Calculated properties

r2SCAN+U run on Cs3Na2Mn2F9 (space group I4/mmm) finished: Debye mean of the sound speeds = 2.45 km/s, highest sound speed in any direction = 4.64 km/s, lowest sound speed in any direction = 1.93 km/s, acoustic impedance of a polycrystal = 19.0 MRayl, least lattice thermal conductivity at 300 K by Cahill's model = 0.69 W/(m K)
Boltzmann equation in r2SCAN run on copper iron selenide (space group P-42m) finished: share of the lattice thermal conductivity that is tunnelling between modes at 300 K by the Boltzmann equation in r2SCAN = 1.00 %, mean width of the phonons, as a share of their frequency, in r2SCAN at 300 K = 1.7 %